TcSn₅HfCd₅Ag₁₂Te₁₂Se₁₂ [No. 5] | r2SCAN+rVV10 | unit cell volume (96 atoms): 2894 Å³